| formula | space group | functional | result |
|---|---|---|---|
| tetragonal In3Ag4 | I4/mmm, #139 | DFT-r2SCAN | PDOS(EF) of silver 4d orbitals per eV per atom of Ag 0.046; PDOS(EF) of indium 5s orbitals per eV per atom of In 0.10; PDOS(EF) of indium 5p orbitals per eV per atom of In 0.36 |
| cubic CoFe2Ge | F-43m, #216 | DFT-r2SCAN | PDOS(EF) of iron 3d orbitals per eV per atom of Fe 0.67; PDOS(EF) of cobalt 3d orbitals per eV per atom of Co 0.95; PDOS(EF) of germanium 4s orbitals per eV per atom of Ge 0.028; PDOS(EF) of germanium 4p orbitals per eV per atom of Ge 0.21 |